Within r²SCAN, K3LiP2O7 (#20) is found to have a peak electromechanical coupling k² of the shear thickness mode of 0.6 %, a max. e31,f (clamped film) of 0.15 C m⁻² and an energy harvesting figure of merit in the optimum orientation of 0.4 GPa.